Formula	System	Theory	Remark	Result
zinc oxide (ZnO)	interstitial hydrogen diffusion, q = +1	r2SCAN	-	migration barrier for 3D diffusion 0.71 eV
AlAs	Ni migration by the interstitial mechanism, zinc-blende, charge 0	RPA+ on HSE06's orbitals	-	activation energy for 3D migration 0.56 eV
Ga2O3	Cr migration by the interstitial mechanism, β-phase, charge +3, unpaired electrons: 3	RPA+ on r²SCAN's orbitals	In r2SCAN a form with the displaced host atom further from the guest, or the host further rearranged, lies up to 0.3 eV below the lowest compact form; By the program's test, r2SCAN's top is a crossing of two electronic states, and not a smooth saddle; this method missed its lab check	E_m along [0 0 1] 1.40 eV
rhombohedral lanthanum aluminate	interstitial chlorine diffusion, q = +1	CCSD(T) embedded in RPA+	this method missed its lab check	activation energy for 3D migration 2.01 eV
indium phosphide (InP)	calcium–vacancy pair moving on the indium sublattice, q = -4	HSE06	The guest and the vacancy have formal charges of one sign, so they may repel, and be kept together only by the definition	migration barrier for 3D diffusion 1.82 eV; highest solute-jump saddle-point energy E_sp 0.29 eV
ordered zinc-blende InGaAs2	interstitial oxygen diffusion, q = 0	RPA+ on r²SCAN's orbitals	-	(0 0 1) in-plane migration barrier 1.52 eV